Computed values

Formula; Space group; Method; Unit cell volume (36 atoms) [Å³]
Hf₃AlN₅; C2/m, No. 12; r2SCAN meta-GGA; 446.8